Simulation summary

We ran PET-OMAD-S (machine-learned potential) on LuNbN<sub>2</sub> [#194] and found that its unit cell volume is 90.35 Å³ and its number of atoms in the cell is 8. When CsCl-type TaRu is calculated with DFT-r2SCAN, the unit-cell volume (Z = 1) is 31.53 Å³. When Al<sub>2</sub>TeSe [#160] is calculated with PBE+D3(BJ), the unit-cell volume (hexagonal axes, 12 atoms) is 328.9 Å³. We ran r2SCAN+rVV10 on Ba<sub>2</sub>AlBiO<sub>6</sub> [#225] and found that its unit cell volume (40 atoms) is 531.5 Å³. We ran r2SCAN+D3(BJ) on ZrTiSe4 [P2/m] and found that its unit cell volume is 142.0 Å³ and its number of formula units Z is 1. When rhombohedral BiFeO3 [R3c] is calculated with MACE-MPA-0 (machine-learned potential), the unit cell volume (hexagonal axes, 30 atoms) is 394.0 Å³ and the volume per atom is 13.13 Å³. We ran BEEF-vdW on VRe<sub>2</sub> [#139] and found that its conventional cell volume (6 atoms) is 85.98 Å³. We ran DFT-r2SCAN on ThRuAsO [#129] and found that its volume of the conventional unit cell is 135.4 Å³ and its number of atoms in the cell is 8. We ran DFT-r2SCAN on InGa2N2As [Cm] and found that its volume of the unit cell is 191.8 Å³ and its number of formula units Z is 2. When CaSnO3 [R-3] is calculated with MACE-MPA-0 (machine-learned potential), the unit cell volume (hexagonal axes) is 415.6 Å³, the number of formula units Z is 6 and the volume per atom is 13.85 Å³. We ran r2SCAN+D3(BJ) on ZrSe<sub>2</sub> [#29] and found that its unit cell volume is 275.5 Å³, its number of atoms in the cell is 12 and its volume per atom is 22.96 Å³. We ran DFT-r2SCAN on Sc<sub>2</sub>CuGa [#123] and found that its unit-cell volume is 71.40 Å³ and its number of atoms in the cell is 4. When M'-YTaO<sub>4</sub> is calculated with DFT-r2SCAN, the cell volume V is 147.2 Å³ and the number of atoms in the cell is 12. When Rb2NaInI3Cl [Pm] is calculated with DFT-HSE06, the cell volume (8 atoms) is 339.4 Å³. We ran EAM (force field) on Pt<sub>5</sub>Ag [#65] and found that its unit cell volume is 180.7 Å³ and its number of formula units Z is 2. When LiMgPdSn [#216] is calculated with DFT-r2SCAN, the unit cell volume (Z = 4) is 271.2 Å³ and the volume per atom is 16.95 Å³.